Computed values

A H interstitial defect in Zr3Sn2Se8 in C2/m (in the growth that favours it most) was studied in r2SCAN+rVV10 with HSE06 band edges (remark: further charges may be stable), where its formation energy at the VBM for charge state +1 equals 0.60 eV and its formation energy at the VBM for charge state -1 equals 2.22 eV.

An Y interstitial in CaFe2O4-type strontium yttrate (in the growth that favours it most) was studied in r2SCAN with HSE06 band edges (remark: further charges may be stable), where its formation energy at the VBM for charge state -3 equals 23.91 eV.

Within r2SCAN with HSE06 band edges, a La substitutional on Ca in monoclinic Sr2CaWO6 (in the growth that favours it most) (remark: further charges may be stable) is found to have a formation energy at the VBM for charge state +2 of -3.10 eV and a formation energy at the VBM for charge state +1 of -3.26 eV.

C on O's site in Mg3WO6 in R-3 (site 18f at 0.02 0.19 0.89, in the growth that favours it most) was studied in r2SCAN with HSE06 band edges (remark: further charges may be stable), where its formation energy at the VBM for charge state -2 equals 11.88 eV.

Within r2SCAN with HSE06 band edges, an Al substitutional on Ga in Rh2O3(II)-type gallia (in the growth that favours it most) is found to have a formation energy at the VBM for charge state +2 of -1.20 eV.

A Sb substitutional on Ge in Ag2ZnGeSe4 in I-4 (in the growth that favours it most) was studied in r2SCAN with HSE06 band edges, where its formation energy at the VBM for charge state +1 equals 0.09 eV, its formation energy at the VBM for charge state 0 equals 0.90 eV and its formation energy at the VBM for charge state -1 equals 2.15 eV.

Within r2SCAN with HSE06 band edges, C on O's site in parawollastonite (CaSiO3) in P21/c (site 4e at 0.27 0.12 0.39, in the growth that favours it most) is found to have a formation energy at the VBM for charge state +4 of -3.44 eV, a formation energy at the VBM for charge state +3 of -2.25 eV, a formation energy at the VBM for charge state +1 of 1.18 eV, a formation energy at the VBM for charge state 0 of 3.84 eV, a formation energy at the VBM for charge state -1 of 7.70 eV and a formation energy at the VBM for charge state -2 of 12.94 eV.

Within r2SCAN+rVV10 with HSE06 band edges, a Sb substitutional on Se in Sr2Si2Se5 in P21/c (site 4e at 0.09 0.08 0.94, in the growth that favours it most) is found to have a formation energy at the VBM for charge state +1 of 0.30 eV, a formation energy at the VBM for charge state 0 of 1.37 eV and a formation energy at the VBM for charge state -1 of 2.65 eV.

A S substitutional on O in calcium pyroselenite in Pbca (site 8c at 0.24 0.13 0.77, in the growth that favours it most) was studied in r2SCAN with HSE06 band edges (remark: further charges may be stable), where its formation energy at the VBM for charge state +2 equals 2.31 eV, its formation energy at the VBM for charge state +1 equals 3.21 eV and its formation energy at the VBM for charge state 0 equals 4.16 eV.

Within r2SCAN with HSE06 band edges, a N substitutional on S in Ag2BeGeS4 in I-4 (in the growth that favours it most) is found to have a formation energy at the VBM for charge state +1 of 3.51 eV, a formation energy at the VBM for charge state 0 of 2.79 eV and a formation energy at the VBM for charge state -1 of 3.54 eV.

Within r2SCAN with HSE06 band edges, a K substitutional on Ba in BaMg5As4 in P-3m1 (in the growth that favours it most) is found to have a formation energy at the VBM for charge state 0 of 0.38 eV and a formation energy at the VBM for charge state -1 of 0.39 eV.

Within r2SCAN+rVV10 with HSE06 band edges, an I substitutional on Se in InGeSe in R-3m (in the growth that favours it most) is found to have a formation energy at the VBM for charge state +1 of 0.35 eV, a formation energy at the VBM for charge state 0 of 1.09 eV and a formation energy at the VBM for charge state -1 of 2.50 eV.

N on Se's site in CaCdSn2Se4 in P2/m (site 2m at 0.26 0 0.76, in the growth that favours it most) was studied in r2SCAN+rVV10 with HSE06 band edges, where its formation energy at the VBM for charge state 0 equals 2.59 eV and its formation energy at the VBM for charge state -1 equals 2.59 eV.

Within r2SCAN with HSE06 band edges, an Al substitutional on Sn in Cu6Zn3Sn3Se4S8 in Cm (site 2a at 0.33 0 0.17, in the growth that favours it most) is found to have a formation energy at the VBM for charge state 0 of 0.79 eV and a formation energy at the VBM for charge state -1 of 0.84 eV.

Within r2SCAN with HSE06 band edges, a H interstitial defect in Hf3O3N2 in Cmcm (in the growth that favours it most) (remark: further charges may be stable) is found to have a formation energy at the VBM for charge state +1 of -1.29 eV and a formation energy at the VBM for charge state -1 of 4.28 eV.

Ga on Mg's site in MgGa4O7 in C2/c (in the growth that favours it most) was studied in r2SCAN with HSE06 band edges (remark: further charges may be stable), where its formation energy at the VBM for charge state +1 equals -3.44 eV and its formation energy at the VBM for charge state 0 equals 1.03 eV.